Calculated properties

cubic RbCaIrH6 in F-43m
functional: r²SCAN
cell volume V: 462.6 Å³
number of atoms in the cell: 36

cubic Li2AuBi in F-43m
functional: GGA-PBEsol
cell volume V: 301.5 Å³
number of atoms in the cell: 16